Formula & Space group & Case & Theory & Remark & Result \\
\hline
AlCaGe & P6_3/mmc & - & r2SCAN meta-GGA & - & rigidity modulus 39.5 GPa; E 95.2 GPa; Poisson ratio 0.21; theoretical density 3.44 g/cm3; bulk modulus B 48.6 GPa; universal anisotropy index A^U 0.67 \\
V3Co5 & Cmmm & - & r2SCAN meta-GGA & - & compression modulus 211 GPa \\
Be2HgCd3Te6 & P3m1 & - & r²SCAN+rVV10 & - & electron effective mass 0.11 mₑ \\
Pt12PdRh3 & P4/mmm & - & r2SCAN meta-GGA & - & rhodium 4d occupation number per atom 8.2; normalized first moment of the occupied Rh 4d projected density of states about EF -2.67 eV; palladium 4d occupation number per atom 9.2; normalized first moment of the occupied Pd 4d projected density of states about EF -2.87 eV; platinum 5d occupation number per atom 8.9; normalized first moment of the occupied Pt 5d projected density of states about EF -3.54 eV \\
Zn3SeTe2 & C222 & +1.5% biaxial strain in the (001) plane, other dimensions held & HLE17 & - & mh* (harmonic average over directions) 0.364 mₑ \\
zeta′-SnAu5 & - & - & r²SCAN+rVV10 & - & compression modulus 142 GPa \\
ordered Y3Mg0.5Zn0.5 & I4/mmm & - & r2SCAN meta-GGA & - & log-log slope of magnetic moment versus volume 0.29; bulk modulus B 43.6 GPa \\
NpFeK2O6 & Fm-3m & - & r²SCAN+U & - & principal component of the electric field gradient at the oxygen site 6.11 ×10²¹ V/m²; O quadrupolar asymmetry parameter ηQ 0.00; modulus of the oxygen nuclear quadrupole coupling e²Qq/h 3.78 MHz; highest O NQR frequency 1.13 MHz \\
As2Te2S & R-3m & (0001) surface, ending in Te over As, from the bulk band edges & r²SCAN+rVV10 & - & surface electron affinity χ 4.11 eV \\
MoZnN2 & P6_3/mmc & - & r2SCAN meta-GGA & - & calculated minimum direct energy gap 1.73 eV \\
C6H6CdN8O4 & C2/c & - & r²SCAN+rVV10 shifted to the HSE06 gap & - & direct-transition absorption onset at α = 1 × 10⁴ cm⁻¹ 5.79 eV; calculated onset energy in excess of the band gap Eg 0.02 eV; direct-transition absorption onset at α = 10 × 10⁴ cm⁻¹ 5.83 eV; absorption coefficient at 589 nm from direct transitions 0.00 per μm; theoretical maximum power conversion efficiency of a 0.5 μm thick solar cell from direct absorption 0.0 % \\
WNb & Fd-3m & (111) facet, 11.1 Å film & r2SCAN meta-GGA & - & average nearest-neighbor distance 2.681 angstrom; slab thickness between the outermost nuclei 9.857 angstrom; smallest interatomic separation 2.627 angstrom \\
Al9Ni3Sc & R32 & - & r2SCAN meta-GGA & - & interband part of Im ε(ω) at a photon energy of 0.5 eV 27; interband part of Im ε(ω) at a photon energy of 0.75 eV 17; interband part of Im ε(ω) at a photon energy of 1 eV 19; interband part of Im ε(ω) at a photon energy of 1.25 eV 22; interband part of Im ε(ω) at a photon energy of 1.5 eV 24; interband part of Im ε(ω) at a photon energy of 2 eV 23 \\
Cs3Rb2Cl3F2 & I4/mmm & - & HSE06 hybrid DFT & - & calculated minimum direct energy gap 5.88 eV; calculated Eg (with SOC) 5.82 eV \\
Ga2AuRhSr & P4/nmm & - & r2SCAN meta-GGA & metallic, and in good metals electrons carry most of the heat & B/G ratio 2.62; vl 3.87 km s⁻¹; speed of sound (transverse waves) 1.95 km s⁻¹; Debye sound velocity vD 2.18 km s⁻¹; TD 239 K; κL,min 0.58 W/(m K) \\
SrMg2Bi2 & P-3m1 & Sr vacancy, in the growth that favours it most & r²SCAN+rVV10 with HSE06 band edges & - & defect formation energy at mid-gap 0.65 eV \\
Fe2ZrB2 & I4/mmm & - & r2SCAN meta-GGA & - & principal component of the electric field gradient at the zirconium site -2.42 ×10²¹ V/m²; Zr quadrupolar asymmetry parameter ηQ 0.00; modulus of the zirconium nuclear quadrupole coupling e²Qq/h 10.3 MHz; highest Zr NQR frequency 3.09 MHz; principal component of the electric field gradient at the iron site -0.42 ×10²¹ V/m²; Fe quadrupolar asymmetry parameter ηQ 0.00 \\
InCuSiTe4 & I-4 & (110) facet, terminated by Te over Si, from the bulk band edges & HSE06 hybrid DFT & - & surface electron affinity χ 3.83 eV \\
Cu4SnSiS6 & Cm & - & r2SCAN meta-GGA & - & isotropic shear modulus μ (Hill approximation) 31.57 GPa; Young's modulus E in the Hill approximation 83.52 GPa; mixing enthalpy with respect to Imm2 Cu2SiS3 and Imm2 Cu2SnS3 4.272 meV/atom; Poisson's ratio (Hill) 0.323; polycrystalline P-wave velocity 5.243 km s⁻¹; speed of sound (shear waves, polycrystal) 2.682 km s⁻¹ \\
Al3Ba4Ge5 & P-6m2 & - & r2SCAN meta-GGA & - & germanium 4p occupation number per atom 3.4; normalized first moment of the occupied Ge 4p projected density of states about EF -2.79 eV \\
AgNa2Sb & Cmcm & - & r²SCAN+rVV10 & - & theoretical density 4.46 g/cm3; energy relative to competing phases -30 meV/atom; crystal binding energy relative to isolated atoms 2.48 eV atom⁻¹ \\
Nb2PdPt9 & P4/mmm & - & r2SCAN meta-GGA & - & mean atomic volume 15.5 Å3/atom \\
Al2AgZr2 & P4/mbm & - & r2SCAN meta-GGA & metallic, and in good metals electrons carry most of the heat & Wiedemann–Franz electronic thermal conductivity at 300 K 15 W/(m K); B/G ratio 1.53; vl 5.96 km s⁻¹; speed of sound (transverse waves) 3.52 km s⁻¹; Debye sound velocity vD 3.90 km s⁻¹; TD 435 K; κL,min 1.0 W/(m K) \\
Tl2GeSe3 & P-1 & Tl vacancy, site 2i at 0.25 0.18 0.89 & HSE06 hybrid DFT & - & (0/-) defect level above the top of the valence band 0.02 eV; (0/-) defect level below the bottom of the conduction band 1.58 eV \\